Computed values

Mg3IrO6 in R-3 / Boltzmann equation in r2SCAN (remark: without scattering by spins) / κ_L,max/κ_L,min (r2SCAN, 300 K) 1.09 / lattice thermal conductivity along the least conductive direction at 300 K (r2SCAN) 5.12 W m-1 K-1 / average lattice thermal conductivity at 300 K from the Boltzmann transport equation with r2SCAN 5.43 W m-1 K-1